Simulation summary

Within DFT-r2SCAN, Hf3TaN4 (Pm-3m) is found to have a unit cell volume of 90.64 Å³, a number of formula units Z of 1 and a volume per atom of 11.33 Å³.

Within PBE+U, Sr2La2V4O11 (P1) is found to have a unit cell volume (19 atoms) of 250.6 Å³ and a volume per atom of 13.19 Å³.

Within DFT-r2SCAN, AlBeLuO4 (Pnma) is found to have a volume of the conventional unit cell (Z = 4) of 282.8 Å³ and a volume per atom of 10.10 Å³.

Within DFT-PBE, LaLi (P4/mmm) is found to have a volume of the conventional unit cell (Z = 1) of 58.77 Å³.

Within r2SCAN+rVV10, Ca2LiICl3F (P-1) is found to have a unit cell volume (16 atoms) of 460.3 Å³ and a volume per atom of 28.77 Å³.

Within MACE-MPA-0 (machine-learned potential), ScGd5TeO12 (P1) is found to have a unit-cell volume of 267.3 Å³ and a number of atoms in the cell of 19.

Zn3STe2 (P-3m1) was studied in DFT-PBE, where its unit-cell volume equals 128.9 Å³, its number of formula units Z equals 1 and its volume per atom equals 21.49 Å³.

tetragonal WO3 (P4/ncc) was studied in CHGNet 0.3.0 (machine-learned potential) (remark: doubtful: this method may have relaxed the cell to another structure than the given one), where its volume of the unit cell equals 231.5 Å³ and its number of formula units Z equals 4.

Within r2SCAN+rVV10, IrB2 (Pmmn) is found to have a cell volume V of 56.82 Å³ and a number of formula units Z of 2.

SnGaFe6 (P-6m2) was studied in DFT-PBEsol, where its unit-cell volume (8 atoms) equals 99.03 Å³ and its volume per atom equals 12.38 Å³.

Within DFT-r2SCAN, TaMoRh6 (P4/mmm) is found to have a unit cell volume of 113.8 Å³, a number of atoms in the cell of 8 and a volume per atom of 14.23 Å³.

Within DFT-r2SCAN, MnNiAl2 (P-3m1) is found to have a unit cell volume of 109.4 Å³, a number of atoms in the cell of 8 and a volume per atom of 13.68 Å³.

Within DFT-r2SCAN, perovskite MgKF3 is found to have a conventional cell volume (5 atoms) of 62.60 Å³.

Within DFT-PBEsol, Ir2YMg2 (I4/mmm) is found to have a unit cell volume of 191.7 Å³ and a number of atoms in the cell of 10.

Within DFT-r2SCAN, ZrHfO4 (I-4m2) is found to have a conventional cell volume (12 atoms) of 170.2 Å³.

Within DFT-PBEsol, YNi4Sb2 (P42/mnm) is found to have a cell volume V of 220.2 Å³ and a number of formula units Z of 2.

Pt7Sb (Fm-3m) was studied in DFT-HSE06, where its unit cell volume (32 atoms) equals 503.8 Å³.

AlSc2F9 (P-3m1) was studied in DFT-HSE06, where its conventional cell volume (12 atoms) equals 177.4 Å³.

TiReSi (P-62m) was studied in DFT (LDA), where its unit cell volume (Z = 3) equals 125.2 Å³ and its volume per atom equals 13.91 Å³.

Within SevenNet-l3i5 (machine-learned potential), GeSiO4 (C222_1) is found to have a unit-cell volume of 369.4 Å³, a number of atoms in the cell of 24 and a volume per atom of 15.39 Å³.

Within PBE0, CaLi2O2 (P-3m1) is found to have a unit cell volume of 52.05 Å³ and a number of formula units Z of 1.

Within DFT-PBEsol, HgZnBeSe3 (Cm) is found to have a conventional cell volume of 266.3 Å³, a number of atoms in the cell of 12 and a volume per atom of 22.19 Å³.

LuMn2Sn2 (I4/mmm) was studied in DFT-HSE06 (remark: not the ground state), where its cell volume (Z = 2) equals 230.5 Å³.

VCr3Na4O8 (R-3m) was studied in r2SCAN+U, where its unit cell volume (hexagonal axes) equals 492.0 Å³ and its number of atoms in the cell equals 48.